DFT results

Hf4Ru12C3 in P4/mmm was studied in r2SCAN meta-GGA, where its energy of formation equals -0.37 eV per atom.

Within r2SCAN meta-GGA, an isolated Co impurity in orthorhombic Ni₂BaGe₂ in #62 (remark: it replaces Ni) is found to have a heat of solution at saturation of 0.23 eV and a change of volume of 1.2 Å³ per solute atom.

Within r2SCAN meta-GGA, CuPt-ordered GaAlAs2 in R3m (remark: signs depend on the cell's orientation) is found to have a Pockels coefficient (r22) of 1.46 pm/V, a Pockels coefficient (r33) of -1.40 pm/V, a Pockels coefficient (r13) of 1.12 pm/V and a Pockels coefficient (r51) of 1.03 pm/V.

monoclinic PdMgLi₂O₄ in #10 was studied in r2SCAN meta-GGA, where its electrons per atom (filled shells, Pd 4d) equals 7.9, its band centre from the valence band top (filled shells, Pd 4d) equals -4.20 eV, its electrons per atom (filled shells, O 2p) equals 5.1 and its band centre from the valence band top (filled shells, O 2p) equals -2.87 eV.

monoclinic FeTe₃O₇Br in #14 was studied in r2SCAN+U, where its distance to the next valence band of its spin equals 0.09 eV.

tetragonal CdMg₄S₅ in #119 was studied in r2SCAN, of the electrons alone, at long wavelengths, where its birefringence equals 0.007 and its refractive index equals 2.013.

Within r2SCAN meta-GGA, trigonal AlGa₂PAs₂ in #156 (-0.75% biaxial strain in the (0001) plane) (remark: without LO-TO splitting) is found to have a top optical phonon of 424 cm⁻¹.

AgGaAl in P3m1 was studied in r2SCAN meta-GGA, where its absorption of a small sphere in water (400 to 700 nm) equals 6.1 μm²/μm³ and its absorption of a small sphere in water (700 to 1350 nm) equals 1.9 μm²/μm³.